{"compound": "O₄PtV", "space_group": "Cmmm", "method": "r2SCAN+U", "unit cell volume [Å³]": 124.3, "number of formula units Z": 2}
{"compound": "BiTi₂", "space_group": "I4/mmm", "method": "r2SCAN+rVV10", "unit cell volume (12 atoms) [Å³]": 245.0, "volume per atom [Å³]": 20.42}
{"compound": "rock-salt YS", "space_group": "Fm-3m", "method": "MACE-MPA-0 (machine-learned potential)", "unit cell volume [Å³]": 170.0, "number of formula units Z": 4}
{"compound": "CaNb₂O₆", "space_group": "P4₂/mnm", "method": "GGA-PBEsol", "unit cell volume [Å³]": 224.9, "number of formula units Z": 2, "volume per atom [Å³]": 12.50}
{"compound": "BiGeSb₃SnTe₈", "space_group": "Pm", "method": "r²SCAN", "unit cell volume (14 atoms) [Å³]": 455.1, "volume per atom [Å³]": 32.51}
{"compound": "SrO2", "space_group": "C2", "method": "r²SCAN", "unit cell volume (Z = 10) [Å³]": 458.1}
{"compound": "BLiO₂", "space_group": "P4̄m2", "method": "r²SCAN", "unit cell volume (4 atoms) [Å³]": 28.12}
{"compound": "SC16 GaAs", "space_group": "Pa-3", "method": "PBEsol+D3", "unit cell volume [Å³]": 331.5, "number of atoms in the cell": 16, "volume per atom [Å³]": 20.72}
{"compound": "O₁₂P₂SScTa", "space_group": "Cc", "method": "r²SCAN", "unit cell volume (Z = 4) [Å³]": 990.1, "volume per atom [Å³]": 14.56}
{"compound": "CSi7", "space_group": "Pm", "method": "GFN1-xTB (tight binding)", "unit cell volume (Z = 2) [Å³]": 300.3}
{"compound": "ZrN", "space_group": "P-62m", "method": "r²SCAN", "unit cell volume [Å³]": 79.22, "number of formula units Z": 3}
{"compound": "antifluorite Cl₆K₂Re", "space_group": "Fm3̄m", "method": "r2SCAN+rVV10", "unit cell volume [Å³]": 919.8, "number of atoms in the cell": 36}
{"compound": "AlLiN₄Si₂", "space_group": "I4̄2m", "method": "r²SCAN", "unit cell volume [Å³]": 152.3, "number of atoms in the cell": 16, "volume per atom [Å³]": 9.520}
{"compound": "Mo₅SbV₆", "space_group": "Immm", "method": "r²SCAN", "unit cell volume [Å³]": 352.8, "number of formula units Z": 2}
{"compound": "trigonal Te", "space_group": "P3121", "method": "DFT-LDA", "unit cell volume (3 atoms) [Å³]": 93.13}
{"compound": "Pt5Sn", "space_group": "P-62m", "method": "PET-OMat-S (machine-learned potential)", "unit cell volume [Å³]": 98.44, "number of atoms in the cell": 6}
{"compound": "Mg₂PtSn", "space_group": "F4̄3m", "method": "r²SCAN", "unit cell volume [Å³]": 292.0, "number of formula units Z": 4}
{"compound": "chalcopyrite CuSe₂Tl", "method": "revPBE+D3", "unit cell volume [Å³]": 404.2, "number of formula units Z": 4, "volume per atom [Å³]": 25.26}
{"compound": "Si₄TaTiZr₂", "space_group": "Pmm2", "method": "r²SCAN", "unit cell volume [Å³]": 135.0, "number of formula units Z": 1}
{"compound": "Br₃IZn₂", "space_group": "P6̄m2", "method": "DFT-LDA", "unit cell volume [Å³]": 171.0, "number of formula units Z": 1}
{"compound": "CrGeN₄Ta", "space_group": "P4₁22", "method": "r²SCAN", "unit cell volume [Å³]": 298.2, "number of formula units Z": 4}
{"compound": "Co₅Pd", "space_group": "P3̄m1", "method": "r²SCAN", "unit cell volume [Å³]": 69.88, "number of formula units Z": 1, "volume per atom [Å³]": 11.65}
{"compound": "Fe₃Pd₃Pt₂", "space_group": "P4̄m2", "method": "EAM (force field)", "unit cell volume [Å³]": 107.2, "number of atoms in the cell": 8}
{"compound": "C₆H₂₀CuN₁₀", "space_group": "P1̄", "method": "r2SCAN+rVV10", "unit cell volume [Å³]": 297.1, "number of formula units Z": 1}
{"compound": "Mo₂S₃Se", "space_group": "Imm2", "method": "GFN1-xTB (tight binding)", "remark": "doubtful: it relaxed to a cell whose proportions differ from the given one's by over 8%", "unit cell volume [Å³]": 442.9, "number of formula units Z": 4}
{"compound": "BCdRh₃", "space_group": "Pm3̄m", "method": "r²SCAN", "unit cell volume (5 atoms) [Å³]": 69.30}
{"compound": "Mg2BiSbO6", "space_group": "R-3", "method": "PBEsol+U+D3(BJ)", "unit cell volume (hexagonal axes, Z = 3) [Å³]": 373.1}
{"compound": "A15 Nb₃Pb", "method": "HSE", "unit cell volume [Å³]": 151.4, "number of formula units Z": 2}
{"compound": "FeNiAs6", "space_group": "C2/m", "method": "r²SCAN", "unit cell volume (32 atoms) [Å³]": 560.0}
{"compound": "Ce₃N₄", "space_group": "I4̄3d", "method": "r²SCAN", "unit cell volume (Z = 4) [Å³]": 407.4, "volume per atom [Å³]": 14.55}
{"compound": "Ca₂SeTe", "space_group": "P4/mmm", "method": "GGA-PBEsol", "unit cell volume [Å³]": 113.3, "number of formula units Z": 1}
{"compound": "AsBa₃In₂P₃", "space_group": "Cm", "method": "GGA-PBEsol", "unit cell volume [Å³]": 519.0, "number of atoms in the cell": 18}